First-principles data

formula, symmetry, method, remark, result
InTl5S4, "C2/m, #12", r²SCAN+rVV10, -, cell volume (Z = 2) 548.1 Å³
RuMoY, "Imma, #74", r2SCAN meta-GGA, -, cell volume 223.8 Å³; number of atoms in the cell 12; volume per atom 18.65 Å³
AlScYN3, "Imm2, #44", PET-OMAD-S+D3(BJ) (machine-learned potential), -, unit-cell volume (12 atoms) 133.5 Å³; volume per atom 11.13 Å³
GdSnC, P4/nmm, MACE-MPA-0 (machine-learned potential), -, unit cell volume 127.7 Å³; number of formula units Z 2; volume per atom 21.29 Å³
HfNb5N6, P-6m2, r2SCAN meta-GGA, -, cell volume (Z = 1) 132.0 Å³; volume per atom 11.00 Å³
Ag2CsP6O18, "C2/m, #12", r2SCAN meta-GGA, -, unit cell volume (Z = 2) 803.5 Å³; volume per atom 14.88 Å³
Sr3BPO3, "P63/mmc, #194", DFT-LDA, -, volume of the unit cell 290.2 Å³; number of atoms in the cell 16; volume per atom 18.14 Å³
B2NP, "Amm2, #38", r²SCAN+rVV10, -, cell volume V 301.4 Å³; number of atoms in the cell 24; volume per atom 12.56 Å³
ordered Sc0.8In0.2N, "R-3m, #166", r2SCAN meta-GGA, -, unit-cell volume (hexagonal axes) 351.4 Å³; number of atoms in the cell 30; volume per atom 11.71 Å³
Rh2Hf2Mg, "P4/mbm, #127", r2SCAN meta-GGA, -, unit cell volume (10 atoms) 183.9 Å³; volume per atom 18.39 Å³
CrLa2MgO6, "R-3, #148", SevenNet-l3i5 (machine-learned potential), -, unit cell volume (hexagonal axes) 364.5 Å³; number of formula units Z 3
CuTi5Sb2, "I4/mcm, #140", DFT (PBE), -, unit cell volume (32 atoms) 561.6 Å³; volume per atom 17.55 Å³
ordered InP0.5As0.25Sb0.25, "Pmm2, #25", DFT-LDA, -, unit cell volume 221.8 Å³; number of atoms in the cell 8
W3BaRb4O12, "P63, #173", r2SCAN meta-GGA, -, unit cell volume (40 atoms) 876.4 Å³
Sn7Pt4Mg, "I-42m, #121", DFT (PBEsol), -, unit-cell volume 524.6 Å³; number of atoms in the cell 24
SnCuAg2, "P3m1, #156", SevenNet-0 (machine-learned potential), -, unit cell volume 74.89 Å³; number of formula units Z 1; volume per atom 18.72 Å³
wurtzite GaAs, -, DFT (PBEsol), -, cell volume V 90.78 Å³; number of atoms in the cell 4
ZnPd5Se, "P4/mmm, #123", r2SCAN meta-GGA, -, unit cell volume (7 atoms) 109.5 Å³
IrNbSi, "Pnma, #62", HSE06 hybrid DFT, -, unit cell volume 175.5 Å³; number of formula units Z 4
In2GaAlAs4, R3m, SevenNet-0+D3(BJ) (machine-learned potential), -, unit cell volume (hexagonal axes) 613.1 Å³; number of formula units Z 3; volume per atom 25.54 Å³
In2Tl2Te3, "R-3m, #166", r²SCAN+rVV10, -, volume of the conventional unit cell (hexagonal axes) 758.3 Å³; number of atoms in the cell 21
bcc Ta, -, DFT (PBEsol), -, cell volume V (2 atoms) 35.33 Å³
MnSn2I6, P-31m, r²SCAN+U+rVV10, -, cell volume 349.4 Å³; number of atoms in the cell 9; volume per atom 38.82 Å³
Sn4Nb6Hf4MgC8, "P2/m, #10", r2SCAN meta-GGA, -, unit-cell volume 356.7 Å³; number of formula units Z 1
PdTe2, "Pa-3, #205", DFT (PBEsol), -, conventional cell volume (Z = 4) 283.9 Å³
eta-Sn4Au, "Ccce, #68", r2SCAN meta-GGA, -, unit cell volume 509.6 Å³; number of atoms in the cell 20; volume per atom 25.48 Å³
InTi2C MAX phase, -, DFT-LDA, -, unit cell volume 114.5 Å³; number of formula units Z 2
NiZrB4, "Cmmm, #65", r2SCAN meta-GGA, -, conventional cell volume (Z = 4) 212.6 Å³
V2Ca3O8, "C2/m, #12", DFT (PBEsol), -, unit cell volume 334.0 Å³; number of atoms in the cell 26; volume per atom 12.84 Å³
Fe2MnNi, P2/m, DFT-LDA, doubtful, unit-cell volume (Z = 1) 39.76 Å³; volume per atom 9.940 Å³
Ti3Co2P6TeO24, "R3, #146", r²SCAN+U, -, unit-cell volume (hexagonal axes) 1339 Å³; number of atoms in the cell 108; volume per atom 12.40 Å³
Zr3O, "P6/mmm, #191", DFT (PBEsol), -, cell volume 210.7 Å³; number of formula units Z 3